Calculations on Cs$_{7}$Au$_{4}$At in Cm, #8 with r2SCAN meta-GGA yield a density of electronic states at ε$_{F}$ of 0.72 per eV per atom.